First-principles data

When CTi<sub>3</sub> (P-3m1) is calculated with r²SCAN, the total magnetic moment is 0.00 μB per formula unit.